Calculated properties

Pd4TlSb2As [Imm2]
functional: r²SCAN
σ_abs/V for a small spherical nanoparticle in water at λ = 400–700 nm: 21 μm²/μm³
σ_abs/V for a small spherical nanoparticle in water at λ = 700–1350 nm: 4.1 μm²/μm³

Mg3 Ni1 Sc4 [P4/mmm]
functional: r²SCAN
σ_abs/V for a small spherical nanoparticle in water at λ = 400–700 nm: 24 μm²/μm³
σ_abs/V for a small spherical nanoparticle in water at λ = 700–1350 nm: 6.7 μm²/μm³

Rh1 Sn4 Sr1 [Cmcm]
functional: r²SCAN
σ_abs/V for a small spherical nanoparticle in water at λ = 400–700 nm: 16 μm²/μm³
σ_abs/V for a small spherical nanoparticle in water at λ = 700–1350 nm: 4.1 μm²/μm³

Al4 Cu1 Pd3 Y2 [P-4m2]
functional: r²SCAN
σ_abs/V for a small spherical nanoparticle in water at λ = 400–700 nm: 36 μm²/μm³
σ_abs/V for a small spherical nanoparticle in water at λ = 700–1350 nm: 4.1 μm²/μm³

Y4HfN5 [I4]
functional: r²SCAN
σ_abs/V for a small spherical nanoparticle in water at λ = 400–700 nm: 4.1 μm²/μm³
σ_abs/V for a small spherical nanoparticle in water at λ = 700–1350 nm: 30 μm²/μm³

Mg1 Sc1 Zn17 [R3m]
functional: r²SCAN
σ_abs/V for a small spherical nanoparticle in water at λ = 400–700 nm: 7.8 μm²/μm³
σ_abs/V for a small spherical nanoparticle in water at λ = 700–1350 nm: 3.3 μm²/μm³

PrOs2 [P63/mmc]
functional: r²SCAN
σ_abs/V for a small spherical nanoparticle in water at λ = 400–700 nm: 11 μm²/μm³
σ_abs/V for a small spherical nanoparticle in water at λ = 700–1350 nm: 3.3 μm²/μm³

Bi5 Te1 Y6 [C2/m]
functional: r2SCAN+rVV10
σ_abs/V for a small spherical nanoparticle in water at λ = 400–700 nm: 11 μm²/μm³
σ_abs/V for a small spherical nanoparticle in water at λ = 700–1350 nm: 3.6 μm²/μm³

Ag2 Cu1 Sn1 [F-43m]
functional: r²SCAN
σ_abs/V for a small spherical nanoparticle in water at λ = 400–700 nm: 13 μm²/μm³
σ_abs/V for a small spherical nanoparticle in water at λ = 700–1350 nm: 6.1 μm²/μm³

BaNbV2O8 [P-3m1]
functional: r2SCAN+U
σ_abs/V for a small spherical nanoparticle in water at λ = 400–700 nm: 1.4 μm²/μm³
σ_abs/V for a small spherical nanoparticle in water at λ = 700–1350 nm: 10 μm²/μm³

Mn2 Ni9 Zn1 [P4/mmm]
functional: r²SCAN
σ_abs/V for a small spherical nanoparticle in water at λ = 400–700 nm: 13 μm²/μm³
σ_abs/V for a small spherical nanoparticle in water at λ = 700–1350 nm: 4.8 μm²/μm³

Ir3 Si7 Y1 [R-3c]
functional: r²SCAN
σ_abs/V for a small spherical nanoparticle in water at λ = 400–700 nm: 6.2 μm²/μm³
σ_abs/V for a small spherical nanoparticle in water at λ = 700–1350 nm: 1.5 μm²/μm³